CoRhAs in P4/nmm, No. 129 by r2SCAN + spin-orbit coupling -> MAE density 0.35 MJ/m³, magnetic anisotropy energy (MAE) 0.086 meV per magnetic atom
Sr2PtRhO6 in C2/m by r2SCAN meta-GGA -> computed energy band gap 0.2 eV
Nb4Ni2In5 in P2/m, No. 10 by r2SCAN meta-GGA -> interband ε2 at 0.5 eV 56, interband ε2 at 0.75 eV 42, interband ε2 at 1 eV 34, interband ε2 at 1.25 eV 34, interband ε2 at 1.5 eV 31, interband ε2 at 2 eV 24
CsPuSeF2 in Cmcm, No. 63 by r2SCAN+rVV10 -> cesium electric field gradient (Vzz) -4.75 ×10²¹ V/m², (Vxx − Vyy)/Vzz at the Cs site 0.78, magnitude of CQ(Cs) 0.394 MHz, Cs NQR frequency ν_NQR (highest line) 0.079 MHz, selenium electric field gradient (Vzz) -3.98 ×10²¹ V/m²
film of cubic SrTiO3(100) on tetragonal BiOF(001) by r2SCAN+rVV10 with HSE06 band edges -> valence band offset (SrTiO3 relative to BiOF) 0.922 eV
CuNiFe2Cr8S16 in R3m by r2SCAN meta-GGA -> density of states effective mass for electrons 3.6 mₑ, effective density of states in the conduction band at 300 K 1.7e+20 cm^-3, CB1–CB2 separation within the CBM spin channel 0.00 eV, energy distance to the bottom of the conduction band of opposite spin 0.66 eV, effective mass (holes) 8.0 mₑ, mdh* 7.1 mₑ
Mn2FePt8 in C2/m, No. 12 by r2SCAN meta-GGA -> DOS at EF 0.78 per eV per atom
Zr3Pt2CuAl3 in P-62m, No. 189 by r2SCAN meta-GGA -> zirconium electric field gradient (Vzz) 6.65 ×10²¹ V/m², (Vxx − Vyy)/Vzz at the Zr site 0.90, magnitude of CQ(Zr) 28.3 MHz, Zr NQR frequency ν_NQR (highest line) 7.62 MHz, (Vxx − Vyy)/Vzz at the Cu site 0.00